{"compound": "MoVTaO6", "space_group": "P-31c", "method": "r²SCAN+U", "unscreened plasma frequency [eV]": 0.25, "root mean square (RMS) electron velocity on the Fermi surface [×10⁵ m/s]": 1.15, "ħω_p,min [eV]": 0.24, "largest principal plasma frequency [eV]": 0.27, "best-axis ρλ [×10⁻¹⁶ Ω m²]": 961, "current spin polarization [%]": 100}
{"compound": "MnH2Br4", "space_group": "P-1", "method": "r²SCAN+U+rVV10", "heat of formation [eV/atom]": -0.66}